- AuCu5Sn2 (I4/mmm): r2SCAN meta-GGA unit cell volume (Z = 2) 239.4 Å³, volume per atom 14.96 Å³
- Sn3SiGe4 (Pmm2): HSE06 hybrid DFT unit cell volume 214.6 Å³, number of atoms in the cell 8
- CuAu-ordered copper indium disulfide: r2SCAN meta-GGA unit cell volume (Z = 1) 84.88 Å³
- C18H14O2Se2 (P-1): rVV10 unit-cell volume 382.7 Å³, number of formula units Z 1
- Mo3WN2 (Pmm2): DFT (PBEsol) unit-cell volume 70.70 Å³, number of formula units Z 1, volume per atom 11.78 Å³
- Ti5WCo4 (P4/mmm): PET-OMat-S (machine-learned potential) unit cell volume 138.1 Å³, number of atoms in the cell 10
- L12 FePd3 (Pm-3m): optB88-vdW volume of the conventional unit cell 58.84 Å³, number of formula units Z 1, volume per atom 14.71 Å³
- SrLi2SiSSe3 (Cm): DFT (PBEsol) conventional cell volume 354.2 Å³, number of atoms in the cell 16
- MgSnZn2Te4 (C2/m): PET-MAD-S 1.6 (machine-learned potential) volume of the unit cell (Z = 2) 419.8 Å³
- CoRh (Pnma): PET-OMat-S (machine-learned potential) unit cell volume 101.2 Å³, number of formula units Z 4
- In2Ga4O9 (P63/mcm): r2SCAN meta-GGA cell volume V (30 atoms) 330.6 Å³
- Ag2HgSnSe3S (P1): r2SCAN+rVV10 unit cell volume 209.1 Å³, number of formula units Z 1
- arsenic (Imma): r2SCAN+D3(BJ) conventional cell volume 84.67 Å³, number of atoms in the cell 4, volume per atom 21.17 Å³
- MoAl3 (Immm): r2SCAN meta-GGA volume of the conventional unit cell (Z = 2) 119.8 Å³
- Cu2MgSiS3Te (Cm): HSE06 hybrid DFT unit cell volume 334.4 Å³, number of formula units Z 2
- CrSiTe4 (C2/m): r2SCAN+rVV10 unit cell volume (Z = 2) 317.8 Å³